Calculated properties

## tetragonal Ti<sub>4</sub>Mn<sub>2</sub>InAl (P-4m2, tetragonal)
r2SCAN meta-GGA results
net magnetic moment: 0.01 μB per formula unit

## orthorhombic CdNiSnO<sub>4</sub> (Imma, orthorhombic)
r²SCAN+U results
net moment per formula unit: 0.00 μB